DFT results

compound	space group	case	method	result	expt.
In₂Se₃	#164	-	r²SCAN+rVV10	conduction-band effective mass 0.25 m₀	In2Se3 (phase not stated): electron mass 0.24 m_e
Sr₃SbBr₃	#221	-	r²SCAN's bands fitted to HSE06's (with spin-orbit coupling)	HSE06 band gap of the underlying bands, including spin–orbit coupling 2.07 eV	-
Fe₄O₃F₅	#7	-	r²SCAN+U	energy above the ground-state hull 60 meV per atom; density 4.52 g/cm^3	-
BiZr	#63	-	r²SCAN	elongation of the crystal's equilibrium form 1.07; equilibrium crystal shape (ECS) flatness 1.276; fraction of the Wulff shape covered by the predominant {hkl} family 31 %; area-averaged γ of the equilibrium crystal shape (ECS) 0.91 J/m^2; formation energy ΔE_f for a 5 nm crystallite -0.289 eV per atom; Wulff crystal sphericity 0.91	-
Fe₈LaSr₇O₂₄	#221	-	r²SCAN+U	volume 12 Å³ per atom	-
C11H17NO4	Cc	-	r²SCAN+rVV10	d_NN(H–N) 1.02 Å; d_NN(H–O) 1.02 Å; d_NN(C–H) 1.09 Å; d_NN(C–O) 1.23 Å; d_NN(C–N) 1.35 Å; C–C nearest-neighbor distance 1.49 Å	-
Sr₆YRhB₆O₁₈	#148	-	r²SCAN	root-mean-square displacement of Sr along one axis at 298 K 0.084 Å; root-mean-square displacement of Y along one axis at 298 K 0.074 Å; root-mean-square displacement of Rh along one axis at 298 K 0.062 Å; root-mean-square displacement of B along one axis at 298 K 0.076 Å; root-mean-square displacement of O along one axis at 298 K 0.091 Å	-
Na₃AsS₃	#198	self-trapped electron polaron	r²SCAN	polaron stabilization energy 0.75 eV; level depth from the CBM (E_CBM − E) 2.18 eV; lattice distortion energy 1.43 eV	-